crystal & symmetry & functional & remark & result \\
\hline
NpSI & Pmmn, no. 59 & r²SCAN+rVV10 & - & largest atom-resolved magnetic moment 3.65 μB; spontaneous magnetization 0.00 T \\
Cs$_3$Ni$_2$F$_{10}$ & Pmmm, no. 47 & r²SCAN+U & the magnetic order is undecided & largest atom-resolved magnetic moment 0.79 μB; spontaneous magnetization 0.03 T; spin polarization ratio at the Fermi energy (absolute value) 100 %; energy gain of the FM state over the most stable alternative spin configuration 0.0 meV per magnetic atom \\
MnCuP & P4$_2$/mmc, no. 131 & r²SCAN+rVV10 & - & largest atom-resolved magnetic moment 3.55 μB; spontaneous magnetization 0.00 T; energy gain of the FM state over the most stable alternative spin configuration -264 meV per magnetic atom \\
CoMn$_2$O$_6$ & P4$_2$/mnm, no. 136 & DFT (r2SCAN) & - & largest atom-resolved magnetic moment 2.33 μB; spontaneous magnetization 0.00 T; energy gain of the FM state over the most stable alternative spin configuration -28 meV per magnetic atom \\
Heusler compound Ru$_2$CrSi & - & DFT (PBE) & - & largest atom-resolved magnetic moment 2.05 μB; spontaneous magnetization 0.00 T; energy gain of the FM state over the most stable alternative spin configuration -66 meV per magnetic atom \\
Ba2FeSbO6 & Cmmm & r²SCAN+U & - & largest atom-resolved magnetic moment 3.92 μB; spontaneous magnetization 0.00 T; energy gain of the FM state over the most stable alternative spin configuration -172 meV per magnetic atom \\
CrTcCl$_6$ & R3, no. 146 & r²SCAN+U & - & largest atom-resolved magnetic moment 2.84 μB; spontaneous magnetization 0.00 T; energy gain of the FM state over the most stable alternative spin configuration -14 meV per magnetic atom \\
Li2MnOSe & I4/mmm & DFT (r2SCAN) & - & largest atom-resolved magnetic moment 3.87 μB; spontaneous magnetization 0.00 T; energy gain of the FM state over the most stable alternative spin configuration -115 meV per magnetic atom \\